Computed values

Crystal; Method; Remark; Refractive index at 1550 nm
amorphous Ge₄₉Te₃₃Se₁₈; r²SCAN with HSE06's shift; a learned potential made the glass; 4.436
amorphous Si₂₂Ge₂₀Te₅₈; r²SCAN with HSE06's shift; a learned potential made the glass; 3.634
amorphous Sb40Ge24Se36; r²SCAN with HSE06's shift; a learned potential made the glass; 4.409
amorphous Ge₂₆Se₃₉S₃₅; r²SCAN with HSE06's shift; a learned potential made the glass; 2.253
amorphous Ge₄₇S₅₃; r²SCAN with HSE06's shift; a learned potential made the glass; 2.939
amorphous Ge₂₃In₁₂Se₆₅; r²SCAN with HSE06's shift; a learned potential made the glass; 2.514
amorphous As₂₇In₁₀Se₆₃; r²SCAN with HSE06's shift; a learned potential made the glass; 2.880
amorphous Ge₃₇Sb₂₉Se₂₆S₈; r²SCAN with HSE06's shift; a learned potential made the glass; 4.274
amorphous As₄₆Si₂₁Se₃₃; r²SCAN with HSE06's shift; a learned potential made the glass; 2.786
amorphous Sb₄₀Ge₉Te₅₁; r²SCAN with HSE06's shift; a learned potential made the glass; 5.368
amorphous As₅₀S₅₀; r²SCAN with HSE06's shift; a learned potential made the glass; 2.603
amorphous As₃₅Si₃₀S₂₃Te₁₂; r²SCAN with HSE06's shift; a learned potential made the glass; 2.921
amorphous Ge₄₉Se₄₀Te₁₁; r²SCAN with HSE06's shift; a learned potential made the glass; 3.908
amorphous Ge35Se65; r²SCAN with HSE06's shift; a learned potential made the glass; 2.540
amorphous Sb₂₀Si₁₃Te₃₅Se₃₂; r²SCAN with HSE06's shift; a learned potential made the glass; 3.355
amorphous Sb₂₇Ge₁₈Sn₁₄Te₄₁; r²SCAN with HSE06's shift; a learned potential made the glass; 5.313
amorphous Sb₃₅Te₄₂Se₂₃; r²SCAN with HSE06's shift; a learned potential made the glass; 4.366
amorphous Ge₃₇As₁₄Te₂₉Se₂₀; r²SCAN with HSE06's shift; a learned potential made the glass; 3.948
amorphous As₅₀Ge₁₆Te₃₄; r²SCAN with HSE06's shift; a learned potential made the glass; 4.299
amorphous Si₃₁Ge₇Te₆₂; r²SCAN with HSE06's shift; a learned potential made the glass; 3.102
amorphous Si₂₈Ge₈Te₆₄; r²SCAN with HSE06's shift; a learned potential made the glass; 3.282
amorphous Ge25Sn7Se41S27; r²SCAN with HSE06's shift; a learned potential made the glass; 2.398
amorphous Ge21S79; r²SCAN with HSE06's shift; a learned potential made the glass; 2.057
amorphous Ge₁₆Se₈₄; r²SCAN with HSE06's shift; a learned potential made the glass; 2.533